DFT results

| Crystal | Space group | Method | Cell volume V (4 atoms) [Å³] |
|---|---|---|---|
| Lu2ZrRh | P4/mmm | PET-OMat-S (machine-learned potential) | 90.01 |